Computed values

## Sr2BiNiO6 (I4/m)
r2SCAN+U results
remark: may be too low, without LO-TO splitting
highest phonon frequency: 639 cm-1

## KHoW2O8 (KHoW) (C2/c)
r2SCAN results
highest phonon frequency: 950 cm-1
highest longitudinal phonon frequency at gamma: 946 cm-1
mean phonon frequency: 368 cm-1
Debye temperature of the mean phonon frequency: 705 K
widest phonon gap: 70 cm-1
zero point energy: 68.4 meV/atom

## Sr2HoRuO6 (P21/c)
r2SCAN results
highest phonon frequency: 767 cm-1
mean phonon frequency: 304 cm-1
Debye temperature of the mean phonon frequency: 583 K
widest phonon gap: 107 cm-1
zero point energy: 56.5 meV/atom
isochoric specific heat at 298 K: 0.378 J/(g K)

## antiperovskite Sr3SbN (Pm-3m)
r2SCAN+rVV10 results
highest phonon frequency: 426 cm-1
highest longitudinal phonon frequency at gamma: 361 cm-1
mean phonon frequency: 152 cm-1
Debye temperature of the mean phonon frequency: 291 K
widest phonon gap: 28 cm-1
zero point energy: 28.2 meV/atom